Simulation summary

| formula | symmetry | functional | remark | largest atomic moment [μB] | magnetisation [T] | lead of parallel spins over the best other order [meV per magnetic atom] |
|---|---|---|---|---|---|---|
| Gd2ThSiO4N2 | Cmc21 | HSE06 | the magnetic order is undecided | 6.87 | 0.00 | 0.0 |